r²SCAN+U run on Fe2AlO4 [I-4m2] finished: net magnetic moment = 0.00 μB/atom
r2SCAN run on Co3Al4 [R-3m] finished: net magnetic moment = 0.00 μB/atom